According to r²SCAN, Cr2MoFe6Si3 [Immm] has a cell volume V (24 atoms) of 267.8 Å³ and a volume per atom of 11.16 Å³.
According to PET-OMat-S (machine-learned potential), cubic Ga12Ti [Im-3, cubic] has a cell volume V (Z = 2) of 469.1 Å³ and a volume per atom of 18.04 Å³.
At the PET-OMAD-S (machine-learned potential) level, orthorhombic AlBNP [Pmc2_1, orthorhombic] shows a cell volume V of 91.93 Å³ and a number of atoms in the cell of 8.
According to r²SCAN, Ba3In8Ga3 [C2/m] has a cell volume V of 791.3 Å³ and a number of atoms in the cell of 28.